{"compound": "Nb2Co3B2", "space_group": "C2/m", "method": "r²SCAN", "Fermi-level DOS projected onto Nb 4d orbitals (per eV per Nb atom)": 0.53, "Fermi-level DOS projected onto Co 3d orbitals (per eV per Co atom)": 0.82, "Fermi-level DOS projected onto B 2p orbitals (per eV per B atom)": 0.17}